Calculated properties

glassy Co-B-Sc (35 at.% B and 6 at.% Sc, balance Co); r²SCAN (remark: a learned potential made the glass); mass per unit volume: 7.265 g/cm^3; formation energy: -0.117 eV/atom
Cu2MgSiSe3S (Pmn21); r²SCAN+rVV10; crystal density: 4.48 g/cm^3; energy relative to competing phases: 23 meV per atom; atomisation energy per atom: 3.93 eV/atom
AlPS4 (P222); r²SCAN+rVV10; crystal density: 2.04 g/cm^3; energy relative to competing phases: 23 meV per atom; atomisation energy per atom: 3.93 eV/atom
V2Se3S (Pm); r²SCAN+rVV10; crystal density: 5.22 g/cm^3; energy relative to competing phases: 23 meV per atom; atomisation energy per atom: 4.41 eV/atom; DOS(E_F): 0.37 per eV per atom
NixMn1−xO (x = 0.75) (Fm-3m), configurationally random alloy; r²SCAN+U; crystal density: 6.40 g/cm^3; volume in excess of the Vegard's law prediction: 0.0 %
Ca3MoO5 (P21/c); r²SCAN; crystal density: 4.05 g/cm^3; energy relative to competing phases: 98 meV per atom; atomisation energy per atom: 5.70 eV/atom
Li4Ag2BiSb (P-4m2); r²SCAN+rVV10; crystal density: 6.43 g/cm^3; atomisation energy per atom: 2.70 eV/atom; DOS(E_F): 0.00 per eV per atom
glassy Zr-Ni-Mo (22 at.% Ni and 6 at.% Mo, balance Zr); r²SCAN (remark: a learned potential made the glass); volumetric mass density: 7.06 g/cm^3
MgBe10C4N2 (P-4m2); r²SCAN; crystal density: 2.55 g/cm^3; energy relative to competing phases: 26 meV per atom; atomisation energy per atom: 5.22 eV/atom
amorphous Ge27Si14Sb11Se48; a learned potential; density (d): 4.250 g/cm^3; total atomic number density: 34.195 atoms/nm³; average coordination number Z: 2.962
jalpaite (Ag3CuS2); r²SCAN; crystal density: 6.82 g/cm^3; vs measured: density 6.827 g/cm³ (jalpaite, calculated from X-ray cell)
aluminum niobium tellurium oxide glass (Al0.34Nb0.11Te0.55O1.885); r²SCAN+rVV10 (remark: a learned potential made the glass); mass per unit volume: 4.712 g/cm^3; tensile modulus: 59.100 GPa; average cation coordination number: 4.307; average bond length: 1.895 Å; formation energy: -1.960 eV/atom